Computed values

Crystal; Symmetry; Case; observed; Theory; Remark; Result
ordered PbS0.2Se0.4Te0.4; I4mm; -; -; GGA-PBEsol; -; lowest zone-center optical phonon frequency (negative if imaginary) -51.51 cm^-1
CaAg2F8; C2/c; -; -; r²SCAN; -; "Ag–F nearest-neighbor distance 1.92 angstrom; Ca–F nearest-neighbor distance 2.32 angstrom"
ZnO(11-20); P6_3mc; terminated by ZnO over ZnO, from the bulk band edges; ZnO (wurtzite, P63mc): surface electron affinity = 4.35 eV; HSE; -; surface electron affinity χ 4.5 eV
LiMgScWN4; Pc; -; -; r²SCAN; -; "electronic part of the relative permittivity (εel) 5.77; lowest zone-center optical phonon frequency 89 cm^-1; frequency of the highest optical mode at the Γ point (LO–TO splitting included) 890 cm^-1"
ordered Ge3.5Si3.5C; P1; cobalt-for-silicon substitution (site 2 of 7), on 1 of 14 sublattice sites; -; MS2; doubtful: it includes the strain energy of another functional's geometry; energy of substitution 1.2 eV
HfRhAu; I4mm; -; -; r²SCAN; -; "CIELAB lightness L* 70; redness (a*) -1; CIELAB b* -3; C* value in CIELAB color space 3"
BaY4S6; Cmcm; (001) surface, ending in BaS over S; -; r²SCAN; -; workfunction 2.3 eV
YCuSb2; P4/nmm; -; -; r²SCAN; -; "Drude plasma energy 5.1 eV; vF,rms 0.85 ×10⁶ m/s; electronic density of states N(EF) for both spin directions 0.32 per eV per atom; EPC constant λ 0.43; electron–phonon transport coupling constant λtr 0.49; phonon energy at 50% of the integrated transport EPC strength λtr 14 meV"